## ordered Na₀.₅Li₀.₅BaCa₂N (Amm2)
PET-OMAD-S (machine-learned potential) results
unit cell volume (20 atoms): 647.3 Å³

## PtAu (P4/nmm)
PET-OMat-S (machine-learned potential) results
unit cell volume: 66.75 Å³
number of formula units Z: 2